Q: What does r2SCAN with HSE06 band edges give for Ti on the Y site in orthorhombic yttrium fluoride (remark: further charges may be stable)?
A: The emission width at 300 K (electron capture at charge +1) is 0.83 eV.

Task: estimate the HSE06 result for Cl on the O site in Lu₄Zr₃O₁₂ (space group P1, #1) (site 1a at 0.47 0.63 0.18) (remark: further charges may be stable).
Answer: transition level above valence band (+1/-1) 4.92 eV and transition level below conduction band (+1/-1) 1.03 eV

Task: estimate the r2SCAN+rVV10 with HSE06 band edges result for cubic Ca (100) on chalcopyrite-type CuPN₂ (101) (remark: this method failed a lab check: a barrier's change between two metals on one substrate).
Answer: electron barrier 1.67 eV and hole barrier 1.62 eV

Q: What does r2SCAN give for copper(III) fluoride (CuF₃) (space group R3̄c, #167)?
A: The net moment is 0.00 μB/atom.